1. monoclinic germanium phosphide (C2/m, no. 12): r²SCAN cell volume V 546.5 Å³, number of atoms in the cell 24, volume per atom 22.77 Å³
2. titanium iridium nitride Ti3IrN (Pm-3m, no. 221): GGA-PBEsol volume of the conventional unit cell (Z = 1) 65.97 Å³, volume per atom 13.19 Å³
3. intermetallic TiMo5Al2 (P-4m2, no. 115): SevenNet-l3i5 (machine-learned potential) cell volume 122.9 Å³, number of atoms in the cell 8
4. Ag16Hg7O32RuSi8 (P1, no. 1): r²SCAN volume of the conventional unit cell (Z = 1) 902.4 Å³
5. Bi2Sc2Se3Te3 (Cm): r2SCAN+D3(BJ) volume of the unit cell 601.5 Å³, number of formula units Z 2
6. ordered Cd0.25Zn0.75Se0.75Te0.25 (Imm2, no. 44): GAM volume of the conventional unit cell (32 atoms) 898.5 Å³, volume per atom 28.08 Å³
7. barium hafnium oxide Ba2HfO4 (I4/mmm, no. 139): r²SCAN cell volume V 234.0 Å³, number of atoms in the cell 14
8. cesium pentafluoroaluminate (P4/mmm, no. 123): LDA conventional cell volume 149.3 Å³, number of atoms in the cell 8
9. titanium nitride: rev-vdW-DF2 unit cell volume (Z = 4) 75.83 Å³, volume per atom 9.479 Å³
10. intermetallic NiZnAl (P42/mmc, no. 131): r²SCAN unit cell volume (Z = 2) 88.13 Å³
11. ordered Sn0.25Ge0.25Si0.5O2 (Pmmm, no. 47): GGA-PBE cell volume V (12 atoms) 115.8 Å³
12. intermetallic Fe3Ir (P4/mmm, no. 123): GGA-PBEsol unit cell volume (Z = 1) 49.02 Å³, volume per atom 12.25 Å³